orthorhombic CdZn3P8 (space group C222) was studied in PET-OMAD-S (machine-learned potential), where its unit cell volume equals 453.6 Å³, its number of atoms in the cell equals 24 and its volume per atom equals 18.90 Å³.
Within PET-MAD-S 1.6+D3(BJ) (machine-learned potential), monoclinic Al2GaSc2N5 (space group C2/m) is found to have a unit cell volume of 192.0 Å³ and a number of atoms in the cell of 20.
Ga3AlN2P2 (space group P3m1) was studied in PBE+D3(BJ), where its cell volume equals 123.6 Å³ and its number of atoms in the cell equals 8.
Within PW91, tetragonal LiInO (space group P4/mmm) is found to have a unit cell volume of 41.61 Å³ and a number of atoms in the cell of 3.
monoclinic KAsTeS (space group Cc) was studied in r2SCAN+rVV10, where its unit-cell volume (16 atoms) equals 494.4 Å³.
tetragonal Al2Co3Si (space group P4/mmm) was studied in r2SCAN, where its cell volume equals 66.18 Å³ and its number of atoms in the cell equals 6.
tetragonal Hf2Ca3S7 (space group I4/mmm) was studied in r2SCAN, where its volume of the conventional unit cell (24 atoms) equals 574.8 Å³ and its volume per atom equals 23.95 Å³.
Within r2SCAN+SOC, orthorhombic TaZrSi (space group Imma) is found to have a cell volume (Z = 4) of 213.8 Å³.
trigonal AlGa2As3 (space group P3m1) was studied in PET-OMAD-S (machine-learned potential), where its unit cell volume equals 273.4 Å³ and its number of atoms in the cell equals 12.
Within r2SCAN, cubic AlCoSm4 (space group F-43m) is found to have a cell volume V of 2474 Å³ and a number of formula units Z of 16.
Within r2SCAN, monoclinic dimercury sulfate (space group P2/c) is found to have a cell volume V of 236.6 Å³ and a number of atoms in the cell of 14.
Within r2SCAN, orthorhombic AlBe2LiS4 (space group Pna2_1) is found to have a unit cell volume of 537.9 Å³, a number of atoms in the cell of 32 and a volume per atom of 16.81 Å³.
Within r2SCAN, Sr6InGe2 (space group Immm) is found to have a volume of the unit cell (36 atoms) of 1326 Å³.
Al4P2AsSb (space group R3m) was studied in SevenNet-l3i5 (machine-learned potential), where its unit-cell volume (hexagonal axes) equals 564.7 Å³ and its number of atoms in the cell equals 24.
Within rigid-ion Morse (force field), Ba2SnTiO6 (space group P4/mmm) is found to have a cell volume V of 134.4 Å³, a number of atoms in the cell of 10 and a volume per atom of 13.44 Å³.
Within vdW-DF2, monoclinic SnSr2Ba2S5 (space group Cm) is found to have a unit-cell volume of 636.3 Å³, a number of atoms in the cell of 20 and a volume per atom of 31.82 Å³.